Pt6AgB3 (Cm) by r²SCAN -> plasma frequency 3.86 eV, rms Fermi velocity 5.05 ×10⁵ m/s, resistivity times mean free path 18.1 ×10⁻¹⁶ Ω m², lowest plasma frequency 2.98 eV, highest plasma frequency 4.43 eV, resistivity times mean free path along best axis 13.9 ×10⁻¹⁶ Ω m²